DFT results

According to PBEsol, Rh₇Pt₂ (P3̄1m) has a volume of the unit cell of 124.7 Å³, a number of atoms in the cell of 9 and a volume per atom of 13.86 Å³.
According to r2SCAN, ZrPd2Zn3 (P4mm) has a volume of the unit cell (6 atoms) of 92.81 Å³.